With r2SCAN, we obtain for Zr₄TiIn₅ (space group P4/mmm, no. 123) a plasma frequency of 4.12 eV, a rms Fermi velocity of 5.16 ×10⁵ m/s, a resistivity times mean free path of 16.3 ×10⁻¹⁶ Ω m², a lowest plasma frequency of 1.69 eV, a highest plasma frequency of 4.90 eV and a resistivity times mean free path along best axis of 11.6 ×10⁻¹⁶ Ω m².

Calculations on HfZr₂NbN₄ (space group Pmmm, no. 47) with SevenNet-0 (machine-learned potential) yield a lowest optical phonon at the zone centre (negative if imaginary) of -121.1 cm⁻¹.

With TPSS, we obtain for ScTiHfN (space group P3̄m1, no. 164) a density of states within about 0.2 eV of the Fermi level of 0.752 states/eV per atom.

Calculations on C₁₂H₁₅ClN₄O₈ (space group P1̄, no. 2) with r²SCAN+rVV10 yield a nearest neighbours (H–N) of 1.05 Å, a nearest neighbours (C–H) of 1.08 Å, a nearest neighbours (O–N) of 1.23 Å, a nearest neighbours (C–O) of 1.24 Å, a nearest neighbours (C–C) of 1.37 Å and a nearest neighbours (C–Cl) of 1.81 Å.

Calculations on tellurium on the cadmium site (TeCd) in Cd₃Te₂Se (space group Cc, no. 9) (site at 0.0 0.24 0.52, multiplicity 4, Wyckoff letter a) with r²SCAN+rVV10 with HSE06 band edges yield a transition level above valence band (+2/+1) of 0.13 eV, a transition level below conduction band (+2/+1) of 1.34 eV, a transition level above valence band (+1/0) of 0.63 eV, a transition level below conduction band (+1/0) of 0.84 eV, a transition level above valence band (0/-1) of 1.28 eV and a transition level below conduction band (0/-1) of 0.18 eV.

Calculations on ZrSiSe (space group P4/nmm, no. 129) with r²SCAN+rVV10 yield a density of 5.94 g/cm³, an energy above competing phases of -110 meV/atom, a cohesive energy of 5.74 eV/atom and a states at Fermi level of 0.10 per eV per atom. Experimentally, it has a density of 5.98 g/cm³ (tetragonal, X-ray density).

Calculations on Ca₂Cd₃Sn₆ (space group Cmcm, no. 63) with r2SCAN yield a formation energy of -0.28 eV per atom.

With r2SCAN, we obtain for glassy Fe-B-Co (33 at.% B and 14 at.% Co, balance Fe) (remark: a learned potential made the glass) a density of 7.256 g/cm³, a mean coordination of 11.875, a mean bond length of 2.382 Å and a formation energy of -0.038 eV/atom.

Calculations on karrooite (MgTi₂O₅) (space group Cmcm, no. 63) ((010) in-plane biaxial strain of +0.8%) with rigid-ion Morse (force field) yield an energy relative to the unstrained cell of 1.541 meV/atom and a mean in-plane stress, positive in tension of 2.630 GPa.

Calculations on Sc₂MgIr₄Ga (space group P4/mmm, no. 123) with PBEsol+SOC yield a phonon-limited resistivity at 300 K of 8.3 μΩ cm.

With r2SCAN, we obtain for HfPtGa₂ (space group Cmcm, no. 63) an absorption of a small sphere in water (400 to 700 nm) of 12 μm²/μm³ and an absorption of a small sphere in water (700 to 1350 nm) of 4.0 μm²/μm³.

Calculations on Cu2PtF6 (space group C2/c) with r²SCAN+U+rVV10 yield a magnetic moment of 0.19 μB per atom.

Calculations on Ti₃RhIr₂ (space group Cmmm, no. 65) with r2SCAN yield a states at the Fermi level of 0.99 per eV per atom.

Calculations on K2Ge(IO3)6 (space group R-3) with r2SCAN yield a quadrupole coupling size (Ge) of 0.936 MHz, a highest NQR line (Ge) of 0.156 MHz, a field gradient Vzz (I) of -57.2 ×10²¹ V/m², a field gradient's asymmetry (I) of 0.39, a quadrupole coupling size (I) of 952 MHz and a highest NQR line (I) of 278 MHz.

Calculations on Cr8NiPd (space group Cmmm) with MACE-MPA-0 (machine-learned potential) yield a formation energy of 0.10 eV per atom.

Calculations on TiV₃O₉ (space group Cc, no. 9) with r²SCAN+U shifted to the HSE06 gap yield a refractive index at long wavelengths of 2.26, an electronic permittivity of 5.11, a refractive index at 589 nm of 2.93, a birefringence at long wavelengths of 0.120, a birefringence at 589 nm of 0.613 and an onset of direct absorption at 1 per μm of 1.74 eV.

Calculations on ScHfIr₂ (space group P4/mmm, no. 123) with PBEsol yield a phonon-limited resistivity at 300 K of 12.8 μΩ cm.

Calculations on KCuMnS₂ (space group Cmme, no. 67) with r2SCAN yield a magnetic moment of 0.00 μB per atom.

Calculations on AgHfF₆ (space group C2/m, no. 12) with HSE06 yield a calculated band gap of 2.89 eV.

Calculations on Au2BrI (space group P-421m) with r²SCAN-L yield a calculated band gap of 1.78 eV.

Calculations on 99Ru Mössbauer spectroscopy of Ti₂Ta₈Ru (space group C2/m, no. 12) with r2SCAN yield an isomer shift against Ru metal (Ru) of 0.07 mm/s, a quadrupole coupling (Ru) of 0.08 mm/s, a field gradient Vzz (Ru) of 1.02 ×10²¹ V/m² and a field gradient's asymmetry (Ru) of 0.66.

With r²SCAN+U, we obtain for CsCoCl3·2H2O (space group Pcca) a quadrupole coupling size (Co) of 85.7 MHz, a highest NQR line (Co) of 16.9 MHz, a field gradient Vzz (O) of -13.5 ×10²¹ V/m², a field gradient's asymmetry (O) of 0.73, a quadrupole coupling size (O) of 8.38 MHz and a highest NQR line (O) of 2.32 MHz.

With HSE06, we obtain for KTlS (space group P2₁/m, no. 11) (remark: doubtful) an electron effective mass of 0.43 electron masses.

Calculations on ZrNbGaC (space group P-3m1) (P3m1 order with 0% unlike pairs) with HSE06 (remark: doubtful: it includes the strain energy of another functional's geometry) yield an energy relative to the P-6m2 order with 33% unlike pairs of 17.93 meV/atom.

Calculations on Mg2Cd2HgSeTe4 (space group C2) with r2SCAN yield a density of 5.329 g/cm³, a mean distance to the nearest neighbour of 2.715 Å, a lattice constant a of 14.34 Å, a lattice constant b of 6.426 Å, a lattice constant c of 10.14 Å and a β of the conventional cell of 134.8 °.

Calculations on a (012̄)-oriented C₁₄H₈N₂O₆U surface (space group P1̄, no. 2) (top layer O, then H, from the bulk band edges) with HSE06 yield a surface electron affinity of 4.14 eV.

With r2SCAN, we obtain for Na₂BaCuV₂O₈ (space group C2/c, no. 15) an energy above hull of 1 meV/atom, a cohesive energy of 5.30 eV/atom and a density of 4.24 g/cm³.

Calculations on NaFe₃Br₉ (space group Cc, no. 9) with r²SCAN+U+rVV10 yield an energy above hull of 97 meV/atom and a density of 3.56 g/cm³.

With HSE12s, we obtain for Ti₅In₄Al (space group P4/mmm, no. 123) a calculated band gap of 0.00 eV.

With r²SCAN+U, we obtain for Ce₂PaO₄Se (space group P4/mmm, no. 123) a magnetisation of 0.25 T and a spin polarisation at Fermi level of 100 %.

With r²SCAN+rVV10, we obtain for Y4SnBiSe2 (space group P2/m) a field gradient Vzz (Sn) of -0.76 ×10²¹ V/m², a field gradient's asymmetry (Sn) of 0.88, a field gradient Vzz (Bi) of 5.44 ×10²¹ V/m², a field gradient's asymmetry (Bi) of 0.12, a quadrupole coupling size (Bi) of 55.5 MHz and a highest NQR line (Bi) of 9.25 MHz.

With r2SCAN, we obtain for CuMgVO₄ (space group Cmcm, no. 63) a field gradient Vzz (Cu) of -5.80 ×10²¹ V/m², a field gradient's asymmetry (Cu) of 0.85, a quadrupole coupling size (Cu) of 30.9 MHz, a highest NQR line (Cu) of 17.2 MHz, a field gradient Vzz (Mg) of -0.33 ×10²¹ V/m² and a field gradient's asymmetry (Mg) of 0.51.